Task: estimate the r²SCAN result for monoclinic Cu₂In₂S₆Si (Cc, No. 9).
Answer: Vzz(Si) -0.53 ×10²¹ V/m² and silicon electric field gradient (EFG) asymmetry parameter 0.93

Task: estimate the r²SCAN result for monoclinic BiLi₅O₅ (C2/m, No. 12).
Answer: Vzz(Bi) 30.3 ×10²¹ V/m², bismuth electric field gradient (EFG) asymmetry parameter 0.23, magnitude of the Bi quadrupole coupling constant 310 MHz and Bi NQR frequency ν_NQR (highest line) 51.4 MHz

Q: What does r²SCAN+U give for orthorhombic LiMn₄O₈ (P2₁2₁2₁, No. 19)?
A: The Vzz(Li) is 0.028 ×10²¹ V/m², the lithium electric field gradient (EFG) asymmetry parameter is 0.84, the magnitude of the Li quadrupole coupling constant is 0.027 MHz and the Li NQR frequency ν_NQR (highest line) is 0.015 MHz.

Task: estimate the r²SCAN result for tetragonal AcMo₂O₈Rb (P4/nnc, No. 126).
Answer: Vzz(Rb) 3.96 ×10²¹ V/m², rubidium electric field gradient (EFG) asymmetry parameter 0.00, magnitude of the Rb quadrupole coupling constant 12.8 MHz, Rb NQR frequency ν_NQR (highest line) 6.40 MHz, Vzz(Ac) 17.3 ×10²¹ V/m² and actinium electric field gradient (EFG) asymmetry parameter 0.00

Q: What does r²SCAN+rVV10 give for monoclinic Ba₂Li₂Se₅U (C2/m, No. 12)?
A: The Vzz(Li) is 0.085 ×10²¹ V/m², the lithium electric field gradient (EFG) asymmetry parameter is 0.65, the magnitude of the Li quadrupole coupling constant is 0.082 MHz, the Li NQR frequency ν_NQR (highest line) is 0.044 MHz, the Vzz(Ba) is 6.82 ×10²¹ V/m² and the barium electric field gradient (EFG) asymmetry parameter is 0.34.

Task: estimate the r²SCAN+rVV10 result for rhombohedral KP₂Sn₂ (R3̄m, No. 166).
Answer: Vzz(P) -3.11 ×10²¹ V/m² and phosphorus electric field gradient (EFG) asymmetry parameter 0.00

Task: estimate the r²SCAN+U result for monoclinic Cu₅F₁₄Sr₂ (C2/c, No. 15).
Answer: Vzz(Sr) -2.75 ×10²¹ V/m², strontium electric field gradient (EFG) asymmetry parameter 0.57, magnitude of the Sr quadrupole coupling constant 20.3 MHz and Sr NQR frequency ν_NQR (highest line) 3.29 MHz

Task: estimate the r²SCAN result for orthorhombic ruthenium diboride.
Answer: Vzz(Ru) 2.33 ×10²¹ V/m², ruthenium electric field gradient (EFG) asymmetry parameter 0.60, magnitude of the Ru quadrupole coupling constant 25.9 MHz, Ru NQR frequency ν_NQR (highest line) 7.31 MHz, Vzz(B) -0.62 ×10²¹ V/m² and boron electric field gradient (EFG) asymmetry parameter 0.70

Task: estimate the r²SCAN result for Ca2Pd2Au (Immm).
Answer: Vzz(Ca) -1.81 ×10²¹ V/m², calcium electric field gradient (EFG) asymmetry parameter 0.77, magnitude of the Ca quadrupole coupling constant 1.78 MHz, Ca NQR frequency ν_NQR (highest line) 0.358 MHz, Vzz(Pd) 13.9 ×10²¹ V/m² and palladium electric field gradient (EFG) asymmetry parameter 0.43

Task: estimate the r²SCAN+rVV10 result for monoclinic S₃SeSn₃ (P2₁/m, No. 11).
Answer: Vzz(Se) 13.2 ×10²¹ V/m² and selenium electric field gradient (EFG) asymmetry parameter 0.79

Task: estimate the r²SCAN result for LaPdAg4 (F-43m).
Answer: Vzz(La) 0.00 ×10²¹ V/m², Vzz(Pd) 0.00 ×10²¹ V/m², Vzz(Ag) -8.32 ×10²¹ V/m² and silver electric field gradient (EFG) asymmetry parameter 0.00

Q: What does r²SCAN give for rhombohedral Hf₃RhS₆ (R3̄, No. 148)?
A: The Vzz(Rh) is 1.88 ×10²¹ V/m², the rhodium electric field gradient (EFG) asymmetry parameter is 0.00, the Vzz(S) is 4.99 ×10²¹ V/m², the sulfur electric field gradient (EFG) asymmetry parameter is 0.36, the magnitude of the S quadrupole coupling constant is 8.37 MHz and the S NQR frequency ν_NQR (highest line) is 4.27 MHz.

Task: estimate the r²SCAN result for orthorhombic Cu₆GeIn (Pmm2, No. 25).
Answer: Vzz(In) -2.06 ×10²¹ V/m², indium electric field gradient (EFG) asymmetry parameter 0.34, magnitude of the In quadrupole coupling constant 38.4 MHz, In NQR frequency ν_NQR (highest line) 6.34 MHz, Vzz(Ge) 2.85 ×10²¹ V/m² and germanium electric field gradient (EFG) asymmetry parameter 0.80

Task: estimate the r²SCAN result for SrMg4AgIn2 (R-3m).
Answer: Vzz(Sr) -1.03 ×10²¹ V/m², strontium electric field gradient (EFG) asymmetry parameter 0.00, magnitude of the Sr quadrupole coupling constant 7.56 MHz, Sr NQR frequency ν_NQR (highest line) 1.26 MHz, Vzz(Ag) 3.96 ×10²¹ V/m² and silver electric field gradient (EFG) asymmetry parameter 0.00

Q: What does r²SCAN give for Ti5Pd6Cu (Immm)?
A: The Vzz(Cu) is -1.50 ×10²¹ V/m², the copper electric field gradient (EFG) asymmetry parameter is 0.46, the magnitude of the Cu quadrupole coupling constant is 7.98 MHz and the Cu NQR frequency ν_NQR (highest line) is 4.13 MHz.

Q: What does r²SCAN give for orthorhombic AlB₄W (Immm, No. 71)?
A: The Vzz(W) is 3.75 ×10²¹ V/m², the tungsten electric field gradient (EFG) asymmetry parameter is 0.21, the Vzz(Al) is 0.89 ×10²¹ V/m², the aluminum electric field gradient (EFG) asymmetry parameter is 0.30, the magnitude of the Al quadrupole coupling constant is 3.14 MHz and the Al NQR frequency ν_NQR (highest line) is 0.926 MHz.

Task: estimate the r²SCAN result for RbPO3 (Pnma).
Answer: Vzz(Rb) 5.19 ×10²¹ V/m², rubidium electric field gradient (EFG) asymmetry parameter 0.58, magnitude of the Rb quadrupole coupling constant 16.8 MHz, Rb NQR frequency ν_NQR (highest line) 8.85 MHz, Vzz(P) -8.51 ×10²¹ V/m² and phosphorus electric field gradient (EFG) asymmetry parameter 0.55

Task: estimate the r²SCAN result for Pd2CuAg (P4/mmm).
Answer: Vzz(Pd) -1.06 ×10²¹ V/m², palladium electric field gradient (EFG) asymmetry parameter 0.00, magnitude of the Pd quadrupole coupling constant 17.0 MHz, Pd NQR frequency ν_NQR (highest line) 5.10 MHz, Vzz(Cu) -1.03 ×10²¹ V/m² and copper electric field gradient (EFG) asymmetry parameter 0.00

Task: estimate the r²SCAN+rVV10 result for NaCdCl3 (R-3).
Answer: Vzz(Cl) -7.04 ×10²¹ V/m², chlorine electric field gradient (EFG) asymmetry parameter 0.48, magnitude of the Cl quadrupole coupling constant 13.9 MHz and Cl NQR frequency ν_NQR (highest line) 7.22 MHz

Q: What does r²SCAN give for rhombohedral Al₄Ge₂PtY (R3̄m, No. 166)?
A: The Vzz(Y) is 1.05 ×10²¹ V/m², the yttrium electric field gradient (EFG) asymmetry parameter is 0.00, the Vzz(Ge) is -2.32 ×10²¹ V/m², the germanium electric field gradient (EFG) asymmetry parameter is 0.00, the magnitude of the Ge quadrupole coupling constant is 11.0 MHz and the Ge NQR frequency ν_NQR (highest line) is 1.83 MHz.

Q: What does r²SCAN give for tetragonal CaIrSn₃ (I4mm, No. 107)?
A: The Vzz(Ca) is 0.60 ×10²¹ V/m², the calcium electric field gradient (EFG) asymmetry parameter is 0.00, the magnitude of the Ca quadrupole coupling constant is 0.592 MHz and the Ca NQR frequency ν_NQR (highest line) is 0.127 MHz.

Task: estimate the r²SCAN+rVV10 result for monoclinic C₁₄H₁₄ClNO₄ (Cc, No. 9).
Answer: Vzz(N) -7.48 ×10²¹ V/m², nitrogen electric field gradient (EFG) asymmetry parameter 0.47, magnitude of the N quadrupole coupling constant 3.70 MHz, N NQR frequency ν_NQR (highest line) 3.21 MHz, Vzz(Cl) 34.3 ×10²¹ V/m² and chlorine electric field gradient (EFG) asymmetry parameter 0.14

Q: What does r²SCAN+U+rVV10 give for (NH4)2Fe3(P2O7)2·2H2O (P21/c)?
A: The Vzz(N) is 1.52 ×10²¹ V/m², the nitrogen electric field gradient (EFG) asymmetry parameter is 0.89, the magnitude of the N quadrupole coupling constant is 0.749 MHz and the N NQR frequency ν_NQR (highest line) is 0.729 MHz.

Task: estimate the r²SCAN result for orthorhombic Ir₂Mg₂RhY₃Zn (Amm2, No. 38).
Answer: Vzz(Zn) 2.16 ×10²¹ V/m², zinc electric field gradient (EFG) asymmetry parameter 0.88, magnitude of the Zn quadrupole coupling constant 6.38 MHz and Zn NQR frequency ν_NQR (highest line) 1.72 MHz